According to r²SCAN, Co₇Ge₈Te₈W [No. 1] has a cell volume (24 atoms) of 440.6 Å³. According to r²SCAN, VFeAs2 [Pmn21] has a unit cell volume (Z = 2) of 119.2 Å³. At the r²SCAN level, Ru₁₀TaTi [No. 44] shows a cell volume (24 atoms) of 336.6 Å³ and a volume per atom of 14.03 Å³. According to rev-vdW-DF2, O₃Sn₂Zn [No. 11] has a cell volume of 216.1 Å³ and a number of atoms in the cell of 12. According to PET-OMAD-S (machine-learned potential), Sr2SSe [R-3m] has a unit cell volume (hexagonal axes, 12 atoms) of 337.8 Å³. At the PET-MAD-S 1.6 (machine-learned potential) level, 2H-CGe shows a cell volume of 47.70 Å³ and a number of formula units Z of 2. According to r²SCAN+rVV10, ScO2 [C2/m] has a cell volume V of 125.4 Å³ and a number of formula units Z of 4. At the r²SCAN+SOC level, InLaSc [No. 129] shows a unit cell volume (6 atoms) of 180.7 Å³. According to PET-OMat-S (machine-learned potential), Al₂CTe [No. 160] has a cell volume V (hexagonal axes, Z = 3) of 233.3 Å³ and a volume per atom of 19.44 Å³. At the rev-vdW-DF2 level, Sc3InN4 [C2/m] shows a unit cell volume (16 atoms) of 188.5 Å³. At the PBE level, double perovskite Ba₂CdO₆Os shows a volume of the conventional unit cell (Z = 4) of 597.6 Å³ and a volume per atom of 14.94 Å³. According to r²SCAN, Ni7Ga5 [Immm] has a unit cell volume (24 atoms) of 280.1 Å³ and a volume per atom of 11.67 Å³.